BaBe(PO4)F (Cc) was studied in r2SCAN0, where its energy of formation equals -3.26 eV/atom.
Within DFT-r2SCAN, orthorhombic Ga4AuRuY2 (Amm2) is found to have an electrons per atom (filled shells, Ga 4s) of 1.1, a band centre from the Fermi level (filled shells, Ga 4s) of -6.64 eV, an electrons per atom (filled shells, Ga 4p) of 2.2 and a band centre from the Fermi level (filled shells, Ga 4p) of -2.98 eV.
NaBiTe2 (Fd-3m) was studied in DFT-r2SCAN, where its shear modulus equals 19 GPa and its Young's modulus equals 47 GPa.
Within DFT-PBEsol, NiNb (Pm-3m) (remark: doubtful: the cell is unstable against strain in DFT) is found to have an elastic constant C11 of 156.6 GPa, an elastic constant C12 of 238.9 GPa and an elastic constant C44 of 31.41 GPa.
cubic MoCs3F6 (Fm-3m) was studied in DFT-HSE06, where its sizes of the largest moments within atomic spheres (Mo) equals 1.74 μB.
monoclinic IrTlP2S7 (C2) was studied in r2SCAN shifted to the HSE06 gap, where its refractive index at long wavelengths equals 2.48, its electronic permittivity equals 6.16, its refractive index at 589 nm equals 2.65, its birefringence at long wavelengths equals 0.259, its birefringence at 589 nm equals 0.333 and its Abbe number equals 10.
Within r2SCAN+rVV10, tetragonal In(110) on orthorhombic Bi2S3(100) (remark: this method failed a lab check: work of separation) is found to have a work of separation of 0.469 J/m².
Within r2SCAN+rVV10 with HSE06 band edges, a N atom occupying an As lattice site (N_As) in monoclinic Ga2BaAs2 (P2_1/c) (4e site (0.29, 0.11, 0.97)) (remark: further charges may be stable) is found to have an emission width at 300 K (hole capture at charge -2) of 0.33 eV.